Simulation summary

| Compound | Symmetry | Case | Theory | Result |
|---|---|---|---|---|
| Hf3MnN | Cmcm | (110) surface, 12.4 Å film | PBEsol+DMFT | max. long-lived d moment (PM state) 3.561 Bohr magnetons; max. d-shell μ$_{inst}$ 3.686 Bohr magnetons |
| tetragonal La$_4$AgGa | P4/mcc | barium at the lanthanum position, 1-in-16 replacement | DFT (PBEsol) | electronic density of states near the Fermi level (within about 0.4 eV) 1.232 states/eV per atom |